compound	space group	theory	result
W2TiCr3 intermetallic	Amm2	DFT-r2SCAN	conventional cell volume 163.0 Å³; number of formula units Z 2
RaPb2As2	R-3m	r²SCAN+rVV10	volume of the unit cell (hexagonal axes) 489.9 Å³; number of formula units Z 3